DFT results

BeSrAsH (space group P3m1) by hybrid DFT (HSE06) → calculated energy gap 2.17 eV
Sc6AsP2Se3 (space group C2/m) by DFT (r2SCAN) → Im ε_inter at ħω = 3 eV 7.9, Im ε_inter at ħω = 5 eV 9.8
Ca3Mg7In4 (space group C2/m) by DFT (r2SCAN) → color coordinate L* 85, a* value -1, b* coordinate in CIELAB colour space 1, CIELAB chroma C* 1
PuAgTlS3 (space group Cmcm) by DFT (r2SCAN) → number of electrons in occupied 5f states per Pu atom 5.1, plutonium 5f band centre (filled states only, valence band top at zero) -1.44 eV, number of electrons in occupied 3p states per S atom 4.5, sulfur 3p band centre (filled states only, valence band top at zero) -2.45 eV
S (space group P212121) by r²SCAN+rVV10 → splitting of the top two valence bands 0.00 eV
ZnCo8Sc3 (space group R3m) by DFT (r2SCAN) → average QTAIM atomic volume of Sc 10.5 Å^3, average QTAIM atomic volume of Co 14.3 Å^3, average QTAIM atomic volume of Zn 14.1 Å^3
AgSrO2 (space group C2/m) by Boltzmann equation in r²SCAN → relative coherence contribution to the lattice thermal conductivity at room temperature (BTE, r2SCAN) 3.60 %, r2SCAN Boltzmann-transport lattice thermal conductivity anisotropy (highest/lowest direction) at room temperature 1.30, r2SCAN BTE phonon thermal conductivity κ_ph in the direction of poorest heat conduction at room temperature 5.02 W/(m K), r2SCAN BTE mode-averaged phonon linewidth normalized by frequency at room temperature 1.90 %, lattice thermal conductivity (κ_xx + κ_yy + κ_zz)/3 at room temperature (r2SCAN, BTE) 5.54 W/(m K), r2SCAN orientationally averaged lattice thermal conductivity κ_lat for 20 nm grains at room temperature 2.81 W/(m K)
Co3B (space group Pnma) by DFT (r2SCAN) → ρλ product along the least favorable axis 16.1 ×10⁻¹⁶ Ω m², spin polarization of the current 59 %
Ga3Ni6VTa2 (space group P63/mmc) by DFT (r2SCAN) → bulk elastic modulus 195 GPa
wurtzite MgTe (space group P63mc), Be substituting for Mg, 6.25% Be by OFR2 → calculated width of the largest electronic gap close to E_F 2.742 eV, calculated energy gap between occupied and unoccupied states 2.742 eV; vs experiment: undoped MgTe (β, wurtzite, P63mc): band gap = 3.49 eV (direct)
hexagonal C (0001)/orthorhombic Sr2Si (001) by r²SCAN+rVV10 with HSE06 band edges (remark: this method failed a lab check: a barrier's change between two metals on one substrate) → n-type Schottky barrier height 0.64 eV, p-type Schottky barrier height 0.15 eV
RhAgSe2 (space group P63/mmc) by DFT (r2SCAN) → average Ag Bader charge 0.24 e, average Rh Bader charge 0.38 e, average Se Bader charge -0.31 e
PdZnTeO6 (space group P-31c) by DFT (r2SCAN) → calculated min. direct gap 1.94 eV, calculated band gap with SOC 1.91 eV
Al2Co (space group Fddd) by DFT (r2SCAN) → density of electronic states at ε_F 0.50 per eV per atom
ZrSr6O8 (space group Fm-3m), point defect N_O, site 24e at 0.21 0 0, in the growth that favours it most by r²SCAN with HSE06 band edges (remark: further charges may be stable) → midgap formation energy 1.76 eV
SnCdSbAs (space group I212121) by r²SCAN+rVV10 (remark: may be too low, without LO-TO splitting) → upper limit of the phonon spectrum 216 cm-1